monoclinic Ni2Mn3F10 (#12) by r2SCAN+U → density 4.28 g/cm³, energy above competing phases 4 meV/atom
orthorhombic SiH3I (#36) by r2SCAN+rVV10 → density 2.69 g/cm³, energy above competing phases 7 meV/atom, cohesive energy 2.77 eV/atom
tetragonal SrCdClF3 (#129) by r²SCAN → density 5.00 g/cm³, energy above competing phases 61 meV/atom, cohesive energy 4.16 eV/atom
orthorhombic WOsIr (#62) by r²SCAN → density 21.43 g/cm³, cohesive energy 7.91 eV/atom, states at Fermi level 0.65 per eV per atom
tetragonal CsBiZr2O6 (#123) by PBE → density 5.50 g/cm³, energy above competing phases 86 meV/atom, cohesive energy 5.93 eV/atom
La2ZnPtO6 (P21/c) by PBE → density 8.10 g/cm³, energy above competing phases 1 meV/atom, cohesive energy 5.58 eV/atom
tetragonal Th3Si2 (#127) by r²SCAN → density 9.71 g/cm³, energy above competing phases -53 meV/atom, cohesive energy 6.11 eV/atom, states at Fermi level 0.81 per eV per atom; vs observed: density = 9.8 g/cm³ (X-ray)
tetragonal Ta3W5C7 (#123) by r²SCAN → density 15.44 g/cm³, energy above competing phases 191 meV/atom, cohesive energy 7.98 eV/atom, states at Fermi level 0.35 per eV per atom
Sn4AsSe3 (R-3m) by r²SCAN → density 6.23 g/cm³, cohesive energy 3.23 eV/atom, states at Fermi level 0.372 per eV per atom
MgPt3 (Pm-3m) by r²SCAN → density 16.58 g/cm³, energy above competing phases -54 meV/atom, states at Fermi level 1.00 per eV per atom
monoclinic Tl5BiO4 (#12) by optB86b-vdW → density 10.15 g/cm³, energy above competing phases 79 meV/atom, states at Fermi level 0.07 per eV per atom
orthorhombic caesium copper trichloride (CsCuCl3) (#19) by r2SCAN+rVV10 → density 3.34 g/cm³, energy above competing phases 83 meV/atom, cohesive energy 3.16 eV/atom